zinc-blende CdSe [F-43m]; r2SCAN; unit cell volume: 231.8 Å³; number of atoms in the cell: 8; volume per atom: 28.97 Å³
ferroelectric lithium niobate [R3c]; HSE06; unit cell volume (hexagonal axes): 315.8 Å³; number of atoms in the cell: 30
gadolinium monosilicide [Pnma]; B3LYP; unit-cell volume: 183.9 Å³; number of atoms in the cell: 8
SrPb₃OSe₃ [P4/mmm]; r2SCAN+rVV10; cell volume (Z = 1): 215.1 Å³
Li3Te [Pm-3m]; r2SCAN; unit cell volume: 73.29 Å³; number of formula units Z: 1; volume per atom: 18.32 Å³
lanthanum cobaltite [R3̄c]; MACE-MPA-0 (machine-learned potential); unit cell volume (hexagonal axes): 359.0 Å³; number of atoms in the cell: 30
L21 GdPd₂In; PBE; cell volume V (Z = 4): 321.6 Å³
NbWSi₄ [Cmmm]; r2SCAN; conventional cell volume (12 atoms): 167.8 Å³
La3SbSe2 [Immm]; r2SCAN+rVV10; cell volume V (Z = 2): 364.2 Å³
CsLi₂CuS₂ [I4/mmm]; r2SCAN+rVV10; volume of the unit cell (Z = 2): 266.8 Å³
chalcopyrite copper indium diselenide; PBE; volume of the conventional unit cell: 406.8 Å³; number of atoms in the cell: 16; volume per atom: 25.42 Å³
Y₂NiGe₃ [P6/mmm]; PBEsol; cell volume: 228.9 Å³; number of formula units Z: 2
Ba₂ScNbO₆ [P4/mmm]; r2SCAN; unit cell volume: 140.7 Å³; number of atoms in the cell: 10
Nb₅Ge₃ [I4/mcm]; vdW-DF-cx; unit cell volume (Z = 4): 524.2 Å³; volume per atom: 16.38 Å³
BaFCl [P4/nmm]; LDA; unit cell volume: 130.4 Å³; number of formula units Z: 2
SmRh₂Ge₂ [I4/mmm]; PET-OMat-S (machine-learned potential); volume of the unit cell (10 atoms): 181.8 Å³; volume per atom: 18.18 Å³